Simulation summary

Task: estimate the r2SCAN result for the (132) face of Al₅Cu₆ (space group Cmmm).
Answer: work function 4.65 eV

Q: What does HSE06 + SOC give for conduction-band electrons in YVO₈Se₂ (space group Aem2)?
A: The Seebeck coefficient at 600 K and a carrier concentration of 1e+18 cm⁻³ is -750 μV/K, the Seebeck coefficient at 600 K and a carrier concentration of 1e+19 cm⁻³ is -552 μV/K, the Seebeck coefficient at 600 K and a carrier concentration of 1e+20 cm⁻³ is -353 μV/K and the Seebeck coefficient at 600 K and a carrier concentration of 1e+21 cm⁻³ is -146 μV/K.

Task: estimate the r2SCAN result for the (101̄0) face of WZnN₂ (space group P6₃mc).
Answer: work function 3.76 eV

Task: estimate the r2SCAN result for beta-Ge₃N₄.
Answer: phonon frequency ω of the mode with the highest Raman intensity 113 cm-1, percentage share of the strongest Raman line in the spectrum's area 39, scattering efficiency of the strongest Raman line 75 ×10⁻⁹ per cm per sr, sum of the scattering efficiencies of all Raman lines 190 ×10⁻⁹ per cm per sr and orientationally averaged clamped-ion permittivity 4.77

Task: estimate the HSE06 result for InRh₂Zn (space group Fm3̄m) (fixed LiRh₂In cell).
Answer: softest optical mode frequency at q = 0 (negative if unstable) 185.0 cm-1

Task: estimate the r2SCAN result for Cu₃Ba₂O₅ (space group Cmmm) (temp. 300 K).
Answer: median velocity of phonons carrying heat along the worst-conducting direction 1.7 km s⁻¹ and median lifetime of phonons carrying heat along the worst-conducting direction 7.0 ps

Task: estimate the PBEsol result for MnLaNP (space group P4/nmm) (FM).
Answer: D(E) averaged from about 0.4 eV below to about 0.4 eV above EF 0.445 states/eV per atom, degree of spin polarisation around EF -14.37 % and highest spin magnetic moment among all atomic sites 1.412 μ_B

Q: What does HSE06 give for RhCoAs₆ (space group C2/m)?
A: The computed smallest direct gap is 0.21 eV, the computed band gap with SOC is 0.21 eV and the computed Eg^dir (with SOC) is 0.21 eV.

Q: What does r2SCAN + SOC give for conduction-band electrons in SnO₂ (space group Pbcn)?
A: The Seebeck coefficient at 600 K and a carrier concentration of 1e+18 cm⁻³ is -389 μV/K, the Seebeck coefficient at 600 K and a carrier concentration of 1e+19 cm⁻³ is -200 μV/K and the Seebeck coefficient at 600 K and a carrier concentration of 1e+20 cm⁻³ is -65 μV/K.

Q: What does r2SCAN give for Zr₃Co₂B₂N₃ (space group I4/mmm)?
A: The σ_abs/V for a small spherical nanoparticle in water at λ = 400–700 nm is 13 μm²/μm³ and the σ_abs/V for a small spherical nanoparticle in water at λ = 700–1350 nm is 7.3 μm²/μm³.

Q: What does r2SCAN give for AlMg₃₀CuO₃₂ (space group P4/mmm)?
A: The electric field gradient Vzz at Cu is 7.32 ×10²¹ V/m², the η of the EFG at Cu is 0.00, the unsigned quadrupole coupling constant (QCC) of Cu is 38.9 MHz, the maximum copper nuclear quadrupole resonance (NQR) frequency is 19.5 MHz, the electric field gradient Vzz at Al is -3.15 ×10²¹ V/m² and the η of the EFG at Al is 0.00.

Q: What does r2SCAN+rVV10 give for Ga₂Ag₃P₃ (space group Cmc2₁)?
A: The net magnetic moment μ is 0.00 Bohr magnetons per atom.

Q: What does PBEsol give for PbRh₄Sr₄Si₃ (space group I4mm) (remark: without LO-TO splitting)?
A: The highest optical phonon frequency at Γ is 354 cm-1.

Task: estimate the PBEsol result for NaScAg2Cl6 (space group R3) (at 6 GPa) (remark: doubtful).
Answer: average electron effective mass 2.39 mₑ

Task: estimate the r2SCAN result for RhRb₇O₆ (space group Ibam).
Answer: average partial charge on rubidium by Bader partitioning 0.81 e, average partial charge on rhodium by Bader partitioning 1.37 e and average partial charge on oxygen by Bader partitioning -1.17 e

Q: What does r2SCAN+U give for MnCs₄F₆ (space group R3̄c)?
A: The μ_0M_s is 0.23 T.